Calculated properties

B2 TiRu
functional: DFT-r2SCAN
cell volume (Z = 1): 28.83 Å³
volume per atom: 14.41 Å³

TiSiO4 (space group I-4m2)
functional: MS0
unit cell volume: 121.4 Å³
number of atoms in the cell: 12